Computed values

Q: What does GGA-PBEsol give for anatase-type ZrO2?
A: The formation energy is -3.52 eV per atom.
Experimentally, ZrO2 (monoclinic, P21/c) has a formation enthalpy of -258.1 kcal/mol, or -3.731 eV/atom.

Q: What does r²SCAN+rVV10 give for Cr2HfSiC4 (P3m1)?
A: The formation energy is 0.19 eV per atom.

Task: estimate the r²SCAN result for the indium carbide In2C (P2/m).
Answer: formation energy 0.02 eV per atom

Q: What does MACE-MPA-0 (machine-learned potential) give for the magnesium nickel nitride MgNiN (P4/mmm)?
A: The formation energy is -0.39 eV per atom.

Task: estimate the r²SCAN result for the barium zirconium tin oxide Ba3ZrSn2O9 (P-3m1).
Answer: formation energy -2.86 eV per atom

Task: estimate the DFT-LDA result for ordered Zr0.2Ti0.8Se2 (P-3m1) (remark: doubtful: it includes the strain energy of another functional's geometry).
Answer: formation energy -1.21 eV per atom

Q: What does GGA-PBEsol give for the scandium aluminum oxide ScAlO3 (P21/m)?
A: The formation energy is -3.33 eV per atom.

Q: What does r²SCAN give for SrAg5Zn2 (Immm)?
A: The formation energy is -0.10 eV per atom.

Task: estimate the r²SCAN result for the silver scandium indium oxide Ag2ScInO4 (P-3m1).
Answer: formation energy -1.87 eV per atom

Task: estimate the DFT-LDA result for Ni3PdZr2HfAs4 (Pm) (remark: doubtful: it includes the strain energy of another functional's geometry).
Answer: formation energy -0.80 eV per atom

Task: estimate the r²SCAN result for the gold copper antimonide Au2CuSb4 (R-3m).
Answer: formation energy 0.06 eV per atom

Task: estimate the HSE result for Ga5NAs2Sb2 (R3m).
Answer: formation energy -0.08 eV per atom

Task: estimate the PET-OMat-S (machine-learned potential) result for Zn3S2Se (R3m).
Answer: formation energy -0.77 eV per atom

Task: estimate the r²SCAN+U result for the cesium lead cerium chloride CsPb2CeCl8 (P2/m).
Answer: formation energy -1.92 eV per atom

Task: estimate the r²SCAN result for the lanthanum nickel oxide LaNiO3 (P21/c).
Answer: formation energy -2.41 eV per atom

Q: What does DFT-LDA give for Bi4SSeTe4 (Cm) (remark: doubtful: it includes the strain energy of another functional's geometry)?
A: The formation energy is -0.24 eV per atom.

Task: estimate the r²SCAN result for the iron chromium selenide Fe2CrSe4 (P-1).
Answer: formation energy -0.48 eV per atom

Task: estimate the r²SCAN result for intermetallic Fe5Co2 (C2/m) (remark: doubtful: it includes the strain energy of another functional's geometry).
Answer: formation energy -0.11 eV per atom

Q: What does r²SCAN give for Ni32Zr8Si16C (C2/m) (without spin polarization)?
A: The formation energy is -0.61 eV per atom.

Q: What does r²SCAN+rVV10 give for Tl3CeAc2Te6 (C2/m)?
A: The formation energy is -1.30 eV per atom.

Q: What does r²SCAN give for the strontium gallium arsenide SrGa2As2 (P2/m)?
A: The formation energy is -0.79 eV per atom.

Task: estimate the GGA-PBEsol result for Cd3MgS2Se2 (R3m).
Answer: formation energy -0.70 eV per atom

Q: What does r²SCAN give for intermetallic Sc3In (Pm-3m)?
A: The formation energy is -0.36 eV per atom.

Q: What does MS-PBEl give for C10H12As2 (P-1) (remark: doubtful: it includes the strain energy of another functional's geometry)?
A: The formation energy is 0.02 eV per atom.

Q: What does r²SCAN+U give for the nickel iron aluminum oxide Ni2Fe3AlO8 (Imma)?
A: The formation energy is -1.87 eV per atom.

Q: What does r²SCAN+rVV10 give for the potassium neptunium tin selenide K3Np3SnSe8 (R-3m)?
A: The formation energy is -1.51 eV per atom.

Task: estimate the HSE result for intermetallic LiPaTcBi (F-43m).
Answer: formation energy -0.22 eV per atom

Task: estimate the GGA-PBEsol result for ScBi3Fe2O9 (C2/m).
Answer: formation energy -1.49 eV per atom

Q: What does r²SCAN give for the francium sodium hydride FrNaH2 (P4/nmm)?
A: The formation energy is -0.23 eV per atom.

Q: What does r²SCAN+rVV10 give for the barium bismuth telluride BaBi2Te4 (R-3m)?
A: The formation energy is -0.73 eV per atom.

Task: estimate the HSEsol result for olivine Mg2SiO4.
Answer: formation energy -3.02 eV per atom
Experiment gives it a formation enthalpy of -2174.4 kJ/mol (forsterite, 298 K, assessed for consistency with phase equilibria).

Q: What does r²SCAN+U give for the thallium strontium neptunium fluoride Tl2SrNpF8 (Pmmm)?
A: The formation energy is -3.36 eV per atom.